ordered ZnS0.2Te0.8 (space group R3m) / HSE / volume of the unit cell (hexagonal axes, 30 atoms) 814.6 Å³
YTlSSe (space group P-6m2) / SevenNet-l3i5 (machine-learned potential) / unit cell volume 225.1 Å³ / number of formula units Z 2
Sn4GeSi7 (space group Cm) / WC / unit cell volume (Z = 2) 602.7 Å³ / volume per atom 25.11 Å³
ordered Sr0.75Ca0.25O (space group Pm-3m) / r2SCANh / unit-cell volume (8 atoms) 130.6 Å³ / volume per atom 16.33 Å³
fluorite-type strontium chloride (space group Fm-3m) / GGA-PBEsol / unit-cell volume (Z = 4) 330.9 Å³
SrCl4 (strontium chloride) (space group P-1) / r²SCAN / volume of the unit cell 292.4 Å³ / number of formula units Z 2
PrCu9Cd2 (space group P4/mbm) / PET-OMat-S (machine-learned potential) / volume of the unit cell (Z = 2) 361.4 Å³ / volume per atom 15.06 Å³
Li2BiNbO6 (lithium bismuth niobium oxide) (space group R-3) / GGA-PBE / unit cell volume (hexagonal axes, Z = 3) 358.5 Å³ / volume per atom 11.95 Å³
Y2Sc2GeBiTe2 (space group P2/m) / GGA-PBEsol / conventional cell volume 209.7 Å³ / number of formula units Z 1 / volume per atom 26.21 Å³
AgPaTe3 (space group Cmcm) / r2SCAN+rVV10 / conventional cell volume 582.8 Å³ / number of formula units Z 4
RbTlTeSe4 (space group Cm) / GGA-PBEsol / unit cell volume (Z = 2) 414.3 Å³
CoCuAl2 (space group Fm-3m) / PET-OMAD-S (machine-learned potential) / unit cell volume (16 atoms) 191.8 Å³
CsLa2CuSe4 (space group Cmcm) / r2SCAN+rVV10 / cell volume V 957.1 Å³ / number of atoms in the cell 32
TaSi2C3 (space group P3m1) / PET-OMat-S (machine-learned potential) / unit cell volume (12 atoms) 140.9 Å³
In3GaP4 (space group P-43m) / PBE+D3(BJ) / cell volume 193.5 Å³ / number of atoms in the cell 8
CoFe3Cu (space group P2/m) / r²SCAN / volume of the conventional unit cell 117.1 Å³ / number of atoms in the cell 10 / volume per atom 11.71 Å³